Computed values

crystal & symmetry & theory & result \\
\hline
NaVBr6 & F-43m & hybrid DFT (HSE06) & volume of the conventional unit cell (32 atoms) 1074 Å³ \\
MnFe$_3$ & C2/m & PET-OMat-S (machine-learned potential) & volume of the conventional unit cell (Z = 2) 83.16 Å³; volume per atom 10.39 Å³ \\
SbGa$_3$AlP$_5$ & R3m & GFN1-xTB (tight binding) & volume of the conventional unit cell (hexagonal axes) 692.7 Å³; number of formula units Z 3 \\
AuInO$_2$ & P6$_3$/mmc & DFT (PBE) & volume of the conventional unit cell 122.8 Å³; number of formula units Z 2; volume per atom 15.35 Å³ \\
Na$_4$Ag$_2$O & P4/nmm & DFT (r2SCAN) & volume of the conventional unit cell 249.3 Å³; number of formula units Z 2 \\
PdPtBi$_2$O$_8$ & P2/m & DFT (PBEsol) & volume of the conventional unit cell (Z = 1) 153.9 Å³ \\
MgZn$_3$S$_3$Te & P3m1 & PET-OMat-S (machine-learned potential) & volume of the conventional unit cell 371.3 Å³; number of formula units Z 2 \\
Ba$_3$LaO$_4$ & C2/m & DFT (r2SCAN) & volume of the conventional unit cell (Z = 2) 323.7 Å³ \\
TaNb$_6$Au & Pm$\bar{3}$ & hybrid DFT (HSE06) & volume of the conventional unit cell 143.5 Å³; number of formula units Z 1; volume per atom 17.94 Å³ \\
Rh$_5$Zn & Cmmm & DFT (r2SCAN) & volume of the conventional unit cell 164.4 Å³; number of atoms in the cell 12; volume per atom 13.70 Å³ \\
VO2 & I41/amd & DFT (PBE) & volume of the conventional unit cell 132.3 Å³; number of atoms in the cell 12 \\
ZnS & P3m1 & CHGNet 0.3.0+D3(BJ) (machine-learned potential) & volume of the conventional unit cell (20 atoms) 391.2 Å³ \\
In$_{12}$P$_{10}$S$_3$ & Cc & r2SCAN+rVV10 & volume of the conventional unit cell 2585 Å³; number of formula units Z 4; volume per atom 25.85 Å³ \\
K2TiSb2S6 & P-3 & r2SCAN+rVV10 & volume of the conventional unit cell 281.5 Å³; number of atoms in the cell 11; volume per atom 25.59 Å³ \\
Ba$_3$SnS$_5$ & P4/ncc & DFT (r2SCAN) & volume of the conventional unit cell 1054 Å³; number of formula units Z 4 \\
Rb$_2$Na$_2$ZrS$_3$Se & P1 & MACE-MPA-0 (machine-learned potential) & volume of the conventional unit cell (Z = 1) 325.2 Å³ \\
C14 ScFe$_2$ & - & BEEF-vdW & volume of the conventional unit cell 173.9 Å³; number of atoms in the cell 12 \\
LiGaO$_2$ & P4/mmm & DFT (PBE) & volume of the conventional unit cell (4 atoms) 34.61 Å³ \\
SrZnBiH & P3m1 & DFT (PBEsol) & volume of the conventional unit cell 86.96 Å³; number of atoms in the cell 4 \\
ScInTe$_2$ & P$\bar{3}$m1 & DFT (PBEsol) & volume of the conventional unit cell (4 atoms) 118.6 Å³ \\
Mn$_3$FeB$_3$ & Cmcm & DFT (PBE) & volume of the conventional unit cell 243.6 Å³; number of formula units Z 4 \\
CoFeVO4 & Imma & DFT (r2SCAN) & volume of the conventional unit cell 290.4 Å³; number of atoms in the cell 28 \\
Ti$_4$AlN$_4$ & I4/m & DFT (r2SCAN) & volume of the conventional unit cell 184.9 Å³; number of atoms in the cell 18; volume per atom 10.27 Å³ \\
RbGa$_7$ & R$\bar{3}$m & DFT (r2SCAN) & volume of the conventional unit cell (hexagonal axes, 48 atoms) 1079 Å³; volume per atom 22.48 Å³ \\
beta-Nb$_2$N & - & DFT (r2SCAN) & volume of the conventional unit cell 121.2 Å³; number of formula units Z 3 \\
CaLa$_2$TiO$_6$ & R$\bar{3}$ & DFT (PBEsol) & volume of the conventional unit cell (hexagonal axes, 30 atoms) 400.9 Å³ \\
ZrSn$_2$Se$_6$ & C2/m & rVV10 & volume of the conventional unit cell 484.2 Å³; number of formula units Z 2 \\
D022 TaAl$_3$ & - & DFT (PBEsol) & volume of the conventional unit cell (8 atoms) 125.1 Å³ \\
K2Co2PtO6 & C2/m & r2SCAN+U & volume of the conventional unit cell (22 atoms) 274.1 Å³ \\
AuAgAl2 & P4/mmm & PET-OMat-S (machine-learned potential) & volume of the conventional unit cell 67.93 Å³; number of formula units Z 1; volume per atom 16.98 Å³ \\
HAlO$_2$ & Pa$\bar{3}$ & SevenNet-l3i5 (machine-learned potential) & volume of the conventional unit cell 110.2 Å³; number of atoms in the cell 16 \\
Na3La3Sn2Ge & Pmc21 & DFT (r2SCAN) & volume of the conventional unit cell (18 atoms) 527.2 Å³ \\